Calculations on Na3BaSr2As2P (Amm2, no. 38) with r2SCAN+rVV10 yield a hole effective mass along the a axis of 0.18 m_e, a b-axis hole effective mass of 1.2 m_e and a mh* along c of 1.8 m_e.

Calculations on CaAlO2 (P-1, no. 2) with r²SCAN yield an average volume per atom of 13 Å³/atom.

With HSE, we obtain for Te in place of Si at the interface of TiSi(111) on Si(001) (1.12×10¹⁴ per cm²) (remark: a lone dopant may differ; an idealized interface; the same calculation in r2SCAN failed its lab check) a segregation energy from bulk Si of -1.77 eV and a transfer energy from bulk Si to bulk TiSi of 0.42 eV.

With r2SCAN+rVV10, we obtain for K2PbCl4 (Pbam, no. 55) an electron density-of-states effective mass of 1.8 m_e, a conduction band effective density of states Nc at 300 K of 6.2e+19 cm^-3, a gap to the next-higher conduction band of 0.00 eV, a mh of 1.7 m_e, a density of states effective mass of holes of 1.9 m_e and a valence-band effective DOS at 300 K of 6.5e+19 cm^-3.

With MACE-MPA-0 (machine-learned potential), we obtain for Mg2Si2PSb3 (C2, no. 5) a bulk modulus K of 51 GPa.

With DFT-LDA, we obtain for a (100)-oriented slab of CrRh8 (slab thickness ca. 8 Å, Miller indices {110} in the underlying cubic lattice, Au substitution at the outermost Rh positions) an electron work function of 5.5 eV.

With r²SCAN, we obtain for ScAs3O9 (Cc, no. 9) (300 K) a κL along a of 2.0 W m⁻¹ K⁻¹, a phonon thermal conductivity along b of 2.0 W m⁻¹ K⁻¹ and a lattice thermal conductivity κl in the c direction of 1.8 W m⁻¹ K⁻¹.

With r2SCAN+rVV10, we obtain for WS8Cl6 (P-1, no. 2) an E_hull of 0.0 meV/atom, a cohesive energy of 3.25 eV per atom, a crystallographic density Dx of 2.88 g/cm^3 and a formation energy per atom including spin-orbit coupling of -0.522 eV per atom.

Calculations on Mg3Au2 (I4/mmm, no. 139) with r²SCAN yield a calculated band-gap energy (incl. SOC) of 0.00 eV.

With r2SCAN+U, we obtain for lukechangite Na3Ce2(CO3)4F an E_hull of 3 meV/atom and a crystallographic density Dx of 4.00 g/cm^3.

With r²SCAN, we obtain for La5PdCu2 (I4/mcm) an electric field gradient Vzz at Pd of -7.33 ×10²¹ V/m², an EFG asymmetry parameter η at the Pd site of 0.00, a magnitude of e²qQ/h at the Pd site of 117 MHz, a max. NQR freq. (Pd) of 35.1 MHz, an electric field gradient Vzz at Cu of 5.44 ×10²¹ V/m² and an EFG asymmetry parameter η at the Cu site of 0.33.

Calculations on LaSnSi (Cmcm, no. 63) with r²SCAN yield a L* of 77, a CIE 1976 a* coordinate of 1, a CIELAB yellow-blue coordinate b* of 5 and a CIE 1976 a,b chroma of 5.

With r²SCAN, we obtain for Li3CeU2Se6 (C2/m, no. 12) a calculated Eg (direct) of 0.22 eV.

Calculations on Mg on Sn's site in inverse spinel Mg2SnO4 (Imma) (in the growth that favours it most) with r2SCAN with HSE06 band edges (remark: further charges may be stable) yield a formation energy for EF in the middle of the band gap of 2.81 eV.

Calculations on U3Fe2Si7 (Cmmm, no. 65) with r²SCAN yield a G of 86.4 GPa, a Young modulus of 212 GPa, a Poisson's ratio (μ) of 0.22, a crystallographic density Dx of 8.60 g/cm^3, an incompressibility K of 128 GPa and a universal elastic anisotropy (AU) of 0.13. In experiments on it, the density is 8.6 g/cm³ (X-ray density, X-ray diffraction).

Calculations on RbNaZrTe3 (C2/c, no. 15) with r2SCAN+rVV10 yield an E_hull of 43 meV/atom, a cohesive energy of 3.71 eV per atom, a crystallographic density Dx of 4.36 g/cm^3 and a formation energy per atom including spin-orbit coupling of -1.124 eV per atom.

With HSE, we obtain for MgCd2Hg2Te5 (R3m) a calculated E_gap of 0.8 eV.

With DD-RSH-CAM, we obtain for Li incorporated on the Hg sublattice (LiHg) in HgGa4Sb4Te (R3m, no. 160) a (0/-) charge transition level above the VBM of 0.02 eV and a (0/-) charge transition level below the CBM of 0.66 eV.

With r²SCAN, we obtain for FrCuInF6 (Imma, no. 74) a Cu 3d PDOS per atom integrated over occupied states of 9.1, a band center ε_3d − E_VBM of occupied Cu states of -2.13 eV, an In 5s PDOS per atom integrated over occupied states of 0.4, a band center ε_5s − E_VBM of occupied In states of -6.93 eV, an In 5p PDOS per atom integrated over occupied states of 0.5 and a band center ε_5p − E_VBM of occupied In states of -5.37 eV.

Calculations on N incorporated on the S sublattice (NS) in BaBiBS4 (C2/m, no. 12) (lattice site 8j, frac. coords. 0.14 0.25 0.57, grown under conditions where the defect forms most readily) with r2SCAN with HSE06 band edges (remark: further charges may be stable) yield a formation energy for EF in the middle of the band gap of 2.68 eV.

With r2SCAN + spin-orbit coupling, we obtain for C8H14N2O9 (P21, no. 4) a spin splitting ΔEVB of 0.00 meV and a conduction-band spin splitting of 0.00 meV.

With r²SCAN, we obtain for Sr2BN2Cl (Pnma, no. 62) an electron effective mass of 0.43 m_e.

Calculations on Rb3YNp2S6 (C2/m) with r2SCAN+rVV10 yield a hole effective mass along the a axis of 0.94 m_e, a b-axis hole effective mass of 0.96 m_e and an effective mass of holes along c* of 15 m_e.

Calculations on Ag2VBr6 (C2/c, no. 15) with r2SCAN + spin-orbit coupling yield a V orbital moment for magnetization along the b axis of -0.019 Bohr magnetons and an orbital moment of V with magnetisation in the [0.06 0 1] direction of -0.005 Bohr magnetons.

With r²SCAN, we obtain for In2AsSe (R-3m, no. 166) an average volume per atom of 24 Å³/atom.

Calculations on C6H4CoN4O2 (P212121, no. 19) with r2SCAN+rVV10 yield an E_hull of 276 meV/atom, a cohesive energy of 5.17 eV per atom and a crystallographic density Dx of 2.03 g/cm^3.

Calculations on Na2LiRhH4 (Cmcm) with r²SCAN yield an average volume per atom of 12 Å³/atom.

With r2SCAN + spin-orbit coupling, we obtain for CaSiN2 (Pna21, no. 33) a band gap Eg including spin-orbit coupling (r2SCAN) of 3.90 eV. As measured, CaSiN2 (orthorhombic, Pbca) has an optical gap of 4.16 eV (powder, diffuse reflection spectrum).

With r2SCAN+rVV10, we obtain for C14H15BrINO2 (P-1, no. 2) an electric field gradient Vzz at N of -6.77 ×10²¹ V/m², an EFG asymmetry parameter η at the N site of 0.60, a magnitude of e²qQ/h at the N site of 3.35 MHz, a max. NQR freq. (N) of 3.01 MHz, an electric field gradient Vzz at I of 113 ×10²¹ V/m² and an EFG asymmetry parameter η at the I site of 0.08.

Calculations on amorphous Al42Y32Hf26 oxynitride with 35% N with r2SCAN+rVV10 (remark: a learned potential made the glass) yield a 300 K min. thermal conductivity (Cahill-Pohl) of 1.0 W m⁻¹ K⁻¹, a high-temperature limit of the Cahill-Pohl minimum thermal conductivity of 1.2 W m⁻¹ K⁻¹, a longitudinal wave velocity of 5.70 km/s and a shear wave speed of 3.04 km/s.

Calculations on electrons in defect chalcopyrite CdGa2Se4 (I-4) with r2SCAN + spin-orbit coupling yield a thermopower S with 1e+18 carriers/cm³ at 900 K of -418 μV K⁻¹, a thermopower S with 1e+19 carriers/cm³ at 900 K of -228 μV K⁻¹ and a thermopower S with 1e+20 carriers/cm³ at 900 K of -87 μV K⁻¹.

With r2SCAN+rVV10, we obtain for PbRu15C64O64 (C2/m, no. 12) a crystallographic density Dx of 2.61 g/cm^3, an E_compound − E_competing phases of 273 meV/atom and a cohesive energy of 6.07 eV per atom.